Calculated properties

Compound & Symmetry & System & Method & Remark & Result \\
\hline
monoclinic Rb2Sc2NpSe6 & C2/m & - & r2SCAN+rVV10 & - & average partial charge on rubidium by Bader partitioning 0.81 e; average partial charge on scandium by Bader partitioning 1.82 e; average partial charge on neptunium by Bader partitioning 1.91 e; average partial charge on selenium by Bader partitioning -1.19 e \\
hexagonal LaCeH2Se2 & P-6m2 & - & r2SCAN & - & largest local spin moment inside an integration sphere 0.93 μ_B \\
tetragonal ZrNi2Si3 & I4/mmm & - & r2SCAN & - & atomic volume 13.9 Å³/atom \\
Ti2TaC3 & P-3m1 & - & r2SCAN & - & N(E) within ~0.2 eV of EF 0.242 states/eV per atom \\
Sr2IrGe & R3m & - & r2SCAN+rVV10 & - & ΔHf -0.52 eV atom⁻¹ \\
(0001) hexagonal Nd5CuBi3 surface & P6_3/mcm & - & r2SCAN+rVV10 & - & surface energy 1.02 J/m2 \\
orthorhombic CaAl2S4 & Pnma & - & r2SCAN & - & max. phonon frequency 529 cm^-1; highest zone-center longitudinal optical phonon frequency 529 cm^-1; first moment of the normalized phonon density of states 255 cm^-1; Debye temperature ΘD based on the mean phonon frequency ⟨ω⟩ 489 K; largest phonon band gap 8 cm^-1; E_ZPE 47.4 meV/atom \\
orthorhombic Y4PuSe5 & Immm & - & r2SCAN & - & atomic volume 24.2 Å³/atom \\
rhombohedral Ba3FeO4 & R-3c & - & r2SCAN+U & without LO-TO splitting & ω_max(Γ) 606 cm^-1 \\
epsilon-NbN & P6_3/mmc & - & r2SCAN & - & main component Vzz of the EFG tensor at Nb 1.75 ×10²¹ V/m²; Nb quadrupolar asymmetry parameter ηQ 0.00; magnitude of the Nb quadrupole coupling constant 13.6 MHz; highest ν_NQR(Nb) 2.26 MHz \\
Mg6RhAu3 & P21/m & - & r2SCAN & - & ΔHf -0.51 eV atom⁻¹ \\
orthorhombic Cr2WCo5 & Cmmm & - & r2SCAN & doubtful & N(E) within ~0.2 eV of EF 0.737 states/eV per atom; electron spin polarization in an energy window around EF -15.97 %; Hill-averaged shear modulus GH 97.64 GPa; Young's modulus E in the Hill approximation 248.4 GPa; ν_VRH 0.272; polycrystalline longitudinal sound velocity 5.487 km s⁻¹ \\
monoclinic Li2PbRh2O6 & C2/m & - & r2SCAN & - & convex hull distance ΔE_hull 77 meV/atom; E_coh per atom 4.38 eV atom⁻¹; crystallographic density Dx 6.76 g cm⁻³; energy of formation including the spin-orbit interaction -1.275 eV atom⁻¹ \\
(001) tetragonal CuFe2InSe4 surface & I-42m & top layer a half layer of Fe, then 2 Se, from the bulk band edges & HSE06 & - & surface ionization potential (IP) 6.64 eV \\
low-cristobalite AlPO4 & - & hole carriers & r2SCAN with spin–orbit coupling & - & thermoelectric power at 600 K and a carrier density of 1e+18 cm⁻³ 784 μV K⁻¹; thermoelectric power at 600 K and a carrier density of 1e+19 cm⁻³ 586 μV K⁻¹; thermoelectric power at 600 K and a carrier density of 1e+20 cm⁻³ 390 μV K⁻¹; thermoelectric power at 600 K and a carrier density of 1e+21 cm⁻³ 212 μV K⁻¹ \\
Mg(NO3)2 & Pa-3 & - & r2SCAN & without LO-TO splitting & ω_max(Γ) 1505 cm^-1 \\
PbCl2-type BaF2 & - & yttrium atom occupying a barium lattice site & r2SCAN with HSE06 band edges & - & number of unpaired electrons per defect of charge +1 0.00; number of unpaired electrons per defect of charge 0 1; number of unpaired electrons per defect of charge -1 0.00 \\
orthorhombic Rb3TaS4 & Pnma & - & r2SCAN+rVV10 & without LO-TO splitting & ω_max(Γ) 447 cm^-1 \\
podlesnoite (BaCa2(CO3)2F2) & - & - & r2SCAN+rVV10 & - & ΔHf -2.91 eV atom⁻¹ \\
orthorhombic NiPt3 & Imm2 & - & r2SCAN & - & per-atom electron population of the occupied Ni(3d) states 8.7; band center ε_3d − EF of occupied Ni states -2.23 eV; per-atom electron population of the occupied Pt(5d) states 9.0; band center ε_5d − EF of occupied Pt states -3.52 eV \\
orthorhombic CuAlSTe & I2_12_12_1 & - & PBEsol & - & average electron effective mass 0.18 m0 \\
tetragonal CuAuSn & I4/mmm & - & HSE06 & - & lowest q = 0 optical phonon frequency ν_opt (minus sign if imaginary) 49.42 cm^-1 \\
monoclinic MgWO4 & P2/c & - & r2SCAN & - & me* at 11° from c 1.7 m0; electron mass parallel to the b-axis 2.6 m0; electron effective mass m* along a direction tilted 11° from the reciprocal axis a* 3.0 m0 \\
MgZr4N5 & Immm & - & r2SCAN & - & ΔHf -1.82 eV atom⁻¹ \\